Computed values

DFT-PBEsol run on As₂GeHf₆ (space group P3) finished: unit-cell volume (18 atoms) = 337.0 Å³
DFT-r2SCAN run on AgTi₄ (space group I4/mmm) finished: unit-cell volume (10 atoms) = 171.9 Å³